First-principles data

With r2SCAN+D3(BJ), we obtain for BeAgVO4 [I-4] a unit cell volume of 177.7 Å³ and a number of formula units Z of 2. With r2SCAN, we obtain for YRh2NiB [P4/mmm] a unit cell volume (5 atoms) of 69.41 Å³. With PBE, we obtain for Al6NP5 [C222] a unit cell volume of 448.3 Å³, a number of atoms in the cell of 24 and a volume per atom of 18.68 Å³. With r2SCAN, we obtain for LaNiAl [P2_1/c] a unit cell volume (Z = 4) of 255.0 Å³.